When TaFe$_4$Ni [F$\bar{4}$3m] is calculated with DFT-r2SCAN, the volume of the unit cell (24 atoms) is 300.2 Å³.
When PbMgGe$_2$Cl$_8$ [P$\bar{1}$] is calculated with r2SCAN+rVV10, the volume of the unit cell (Z = 1) is 318.6 Å³.